{"formula": "Sr2PbF6", "sg": "Immm", "xc": "PET-MAD-S 1.6 (machine-learned potential)", "elastic Debye temperature [K]": 313.6}
{"formula": "Mo2Zn", "sg": "P-3m1", "xc": "HSE", "elastic Debye temperature [K]": 399.9}